DFT results

Compound & Space group & Functional & Result \\
\hline
tetragonal Au$_4$AgCu$_5$ & P4/mmm, #123 & DFT-r2SCAN & energy above hull 35 meV/atom; cohesive energy 3.62 eV/atom; states at Fermi level 0.28 per eV per atom; unenhanced Sommerfeld coefficient 6.6 mJ/(mol K²); density 13.89 g/cm³; formation energy with spin-orbit coupling -0.031 eV/atom \\
orthorhombic Ni$_{12}$Co$_5$Fe & Cmmm, #65 & DFT-r2SCAN & energy above hull 16 meV/atom; cohesive energy 4.70 eV/atom; states at Fermi level 0.79 per eV per atom; unenhanced Sommerfeld coefficient 33.3 mJ/(mol K²); density 9.16 g/cm³ \\
orthorhombic Rh$_2$TaZr & Amm2, #38 & DFT-r2SCAN & energy above hull 61 meV/atom; cohesive energy 6.78 eV/atom; states at Fermi level 0.70 per eV per atom; unenhanced Sommerfeld coefficient 6.64 mJ/(mol K²); density 11.66 g/cm³; formation energy with spin-orbit coupling -0.654 eV/atom \\
triclinic Ir$_2$Ba$_2$As$_2$N & P-1, #2 & DFT-r2SCAN & energy above hull 74 meV/atom; cohesive energy 4.86 eV/atom; states at Fermi level 0.43 per eV per atom; unenhanced Sommerfeld coefficient 7.07 mJ/(mol K²); density 8.66 g/cm³; formation energy with spin-orbit coupling -0.737 eV/atom \\
trigonal Hf$_4$CAs$_2$N & P-3m1, #164 & DFT-r2SCAN & energy above hull 95 meV/atom; cohesive energy 6.71 eV/atom; states at Fermi level 0.32 per eV per atom; unenhanced Sommerfeld coefficient 6.08 mJ/(mol K²); density 11.89 g/cm³; formation energy with spin-orbit coupling -1.263 eV/atom \\
rhombohedral Sc$_8$GeAs$_3$Se$_4$ & R-3m, #166 & DFT-r2SCAN & energy above hull 1 meV/atom; cohesive energy 5.12 eV/atom; states at Fermi level 0.37 per eV per atom; unenhanced Sommerfeld coefficient 13.9 mJ/(mol K²); density 4.90 g/cm³ \\
monoclinic IrYb$_2$Ge$_2$ & C2/m, #12 & DFT-r2SCAN & energy above hull 0.0 meV/atom; cohesive energy 4.66 eV/atom; states at Fermi level 1.63 per eV per atom; unenhanced Sommerfeld coefficient 19.20 mJ/(mol K²); density 11.03 g/cm³; formation energy with spin-orbit coupling -0.895 eV/atom \\
orthorhombic Sn$_2$Al$_2$La$_5$ & Cmce, #64 & DFT-r2SCAN & energy above hull 85 meV/atom; cohesive energy 4.32 eV/atom; states at Fermi level 0.67 per eV per atom; unenhanced Sommerfeld coefficient 14.22 mJ/(mol K²); density 5.52 g/cm³; formation energy with spin-orbit coupling -0.613 eV/atom \\